DFT results

When PdAu2In in Fm-3m is calculated with LAK, the volume is 19 Å³/atom.

When Pt3Bi4 in C2/m is calculated with r2SCAN+rVV10 (remark: metallic, and in good metals electrons carry most of the heat), the bulk over shear modulus is 3.05, the longitudinal sound speed is 3.06 km/s, the transverse sound speed is 1.46 km/s, the mean sound speed is 1.64 km/s, the Debye temperature is 168 K and the minimum lattice thermal conductivity is 0.39 W/(m K).

When BaIr2O5 in Cmcm is calculated with DFT (r2SCAN), the energy of formation is -1.4 eV/atom.

When P63mc MgTe(11-20) on Fd-3m La2Zr2O7(110) is calculated with r2SCAN+rVV10, the work of separation is 0.56 J/m², the shortest distance across is 1.95 Å and the interface dipole is 1.43 eV.